Computed values

In5Y3S12 in P21/m | r2SCAN shifted to the HSE06 gap | index of refraction at 589 nm for light polarized 29° from the c-axis 2.78 | refractive index at 589 nm for light polarized along b 2.79 | RI at 589 nm (vibration direction 23° from a) 2.88
YCsGeS4 in P21/m | r2SCAN+rVV10 shifted to the HSE06 gap | index of refraction at 589 nm for light polarized 35° from the c-axis 2.22 | refractive index at 589 nm for light polarized along b 2.26 | RI at 589 nm (vibration direction 16° from a) 2.33
HgFeS4C4N4 in I-4 | r2SCAN shifted to the HSE06 gap | index of refraction at 589 nm for light polarized perpendicular to the c-axis 2.22 | real part of the refractive index for E ∥ c at 589 nm 1.90
MnLuF6 in I4/mmm | r2SCAN+U shifted to the HSE06 gap | index of refraction at 589 nm for light polarized perpendicular to the c-axis 1.49 | real part of the refractive index for E ∥ c at 589 nm 1.42
Ca2SiO3Cl2 in I4/m | r2SCAN shifted to the HSE06 gap | index of refraction at 589 nm for light polarized perpendicular to the c-axis 1.74 | real part of the refractive index for E ∥ c at 589 nm 1.73
IrTe6I3 in R-3c | r2SCAN+rVV10 shifted to the HSE06 gap | index of refraction at 589 nm for light polarized perpendicular to the c-axis 3.89 | real part of the refractive index for E ∥ c at 589 nm 4.37
ordered Ba1.5Ca0.5TiO4 in P-3m1 | r2SCAN shifted to the HSE06 gap | index of refraction at 589 nm for light polarized perpendicular to the c-axis 1.91 | real part of the refractive index for E ∥ c at 589 nm 2.01
Sn2Na2S3 in Cm | r2SCAN+rVV10 shifted to the HSE06 gap | index of refraction at 589 nm for light polarized 28° from the c-axis 2.90 | refractive index at 589 nm for light polarized along b 2.94 | RI at 589 nm (vibration direction 41° from a) 3.27
CuLi3H4 in Pmn21 | r2SCAN shifted to the HSE06 gap | index of refraction for a-polarized light (589 nm) 2.10 | refractive index at 589 nm for light polarized along b 2.13 | real part of the refractive index for E ∥ c at 589 nm 2.16
C22H15NOS in P-1 | r2SCAN+rVV10 shifted to the HSE06 gap | principal refractive index at 589 nm (41° from b) 1.69 | index of refraction at 589 nm for light polarized 17° from the c-axis 2.11 | RI at 589 nm (vibration direction 33° from a) 2.72
CsNaFe9P6O24F2 in P-1 | r2SCAN+U shifted to the HSE06 gap | principal refractive index at 589 nm (32° from b) 1.73 | index of refraction at 589 nm for light polarized 17° from the c-axis 1.73 | RI at 589 nm (vibration direction 38° from a) 1.74
Ta3HfLaO11 in C2 | r2SCAN shifted to the HSE06 gap | refractive index at 589 nm for light polarized along b 2.11 | index of refraction for a-polarized light (589 nm) 2.12 | real part of the refractive index for E ∥ c at 589 nm 2.13
ThNa2K2Se4 in C2/m | r2SCAN+rVV10 shifted to the HSE06 gap | RI at 589 nm (vibration direction 25° from a) 2.09 | refractive index at 589 nm for light polarized along b 2.22 | index of refraction at 589 nm for light polarized 63° from the c-axis 2.25
Sr2La2MgTi3O12 in P21/c | r2SCAN shifted to the HSE06 gap | index of refraction at 589 nm for light polarized 13° from the c-axis 2.23 | refractive index at 589 nm for light polarized along b 2.26 | RI at 589 nm (vibration direction 13° from a) 2.29
NbSe2I2 in C2/m | r2SCAN+rVV10 shifted to the HSE06 gap | index of refraction at 589 nm for light polarized 40° from the c-axis 2.73 | refractive index at 589 nm for light polarized along b 3.10 | RI at 589 nm (vibration direction 20° from a) 3.21
YCeSe3 in Cmcm | r2SCAN+rVV10 shifted to the HSE06 gap | index of refraction for a-polarized light (589 nm) 2.80 | refractive index at 589 nm for light polarized along b 2.68 | real part of the refractive index for E ∥ c at 589 nm 2.68